formula, space group, functional, total spin moment per formula unit [μB]
tetragonal Pt5AgAs, "P4/mmm, no. 123", DFT-r2SCAN, 0.00